Computed values

Crystal & Symmetry & Case & Method & Eg (G0W0/r2SCAN) [eV] & Minimum spin-conserving direct band gap (r2SCAN+G0W0) [eV] & Splitting between majority- and minority-spin conduction band minima in r²SCAN-based G0W0 [eV] & Spin splitting ΔE_VBM (G₀W₀/r²SCAN) [eV] \\
\hline
orthorhombic YMoO3 & Pnma & start: r²SCAN & G0W0@r2SCAN & 2.44 & 2.44 & 0.00 & 0.00 \\